First-principles data

stephanite (Ag₅SbS₄) by r²SCAN+rVV10 => unit-cell volume 822.4 Å³, number of atoms in the cell 40
ZnScZr2 (P4mm) by AM05 => volume of the conventional unit cell 81.30 Å³, number of atoms in the cell 4